Computed values

Compound  Space group  Functional  Result
MgZnF₄  Cmmm  PET-MAD-S 1.6 (machine-learned potential)  unit-cell volume 134.2 Å³; number of formula units Z 2
Nb₂PtAl₃  Cmmm  r²SCAN  unit-cell volume 190.8 Å³; number of atoms in the cell 12
ZrNiAl  P6₃/mmc  EAM (force field)  unit-cell volume 99.93 Å³; number of formula units Z 2
Cs₂Ag₂ThSe₄  C2/m  r²SCAN+rVV10  unit-cell volume (18 atoms) 546.7 Å³
Cu₄GeTe₅  R3̄m  r²SCAN  unit-cell volume (hexagonal axes) 642.4 Å³; number of formula units Z 3
ThOs2Si2  I4/mmm  GGA-PBEsol  unit-cell volume (10 atoms) 170.8 Å³; volume per atom 17.08 Å³
half-Heusler ScNiSb  -  vdW-DF-cx  unit-cell volume (Z = 4) 223.3 Å³
Hf3N4H  P4mm  r²SCAN  unit-cell volume 88.72 Å³; number of atoms in the cell 8; volume per atom 11.09 Å³
Ti₆InGaN₂  Fm3̄m  LDA  unit-cell volume 541.0 Å³; number of formula units Z 4
La₂AgAuGa₄  Amm2  vdW-DF2  unit-cell volume 389.8 Å³; number of atoms in the cell 16; volume per atom 24.36 Å³
LaIn₂BO₆  R32  PET-OMAD-S (machine-learned potential)  unit-cell volume (hexagonal axes) 384.1 Å³; number of atoms in the cell 30; volume per atom 12.80 Å³
Pb3SnSe4  I4/mmm  LAK  unit-cell volume (16 atoms) 494.3 Å³
Hg2Cd2S3Se  P3m1  PET-OMat-S (machine-learned potential)  unit-cell volume 439.7 Å³; number of formula units Z 2
Y7ScO12  Pm  MACE-MPA-0 (machine-learned potential)  unit-cell volume (Z = 1) 261.0 Å³; volume per atom 13.05 Å³
Ca3MgTe8  R-3  GGA-PBEsol  unit-cell volume (hexagonal axes, Z = 3) 1183 Å³
CaMgSn  Pnma  r²SCAN  unit-cell volume (12 atoms) 323.2 Å³; volume per atom 26.93 Å³
RbIrS2  R3m  r²SCAN  unit-cell volume (hexagonal axes, 12 atoms) 254.9 Å³
TaPt₂  I4/mmm  GAM  unit-cell volume (Z = 2) 98.46 Å³
Ca₂MgAg₄Ga₃  P4̄m2  LDA  unit-cell volume (10 atoms) 199.4 Å³; volume per atom 19.94 Å³
BaTiNb₂O₈  C2/m  SevenNet-l3i5+D3(BJ) (machine-learned potential)  unit-cell volume 397.8 Å³; number of atoms in the cell 24
LiLaNb₂O₇  I4̄m2  GGA-PBEsol  unit-cell volume (Z = 2) 293.6 Å³; volume per atom 13.34 Å³
LiNbSe₃  R3̄  r²SCAN  unit-cell volume (hexagonal axes, Z = 6) 682.3 Å³
K₂Hg₇  P3̄m1  optB86b-vdW  unit-cell volume (Z = 1) 263.6 Å³; volume per atom 29.29 Å³
BiTa2S7  P-1  r²SCAN+rVV10  unit-cell volume (Z = 4) 876.8 Å³; volume per atom 21.92 Å³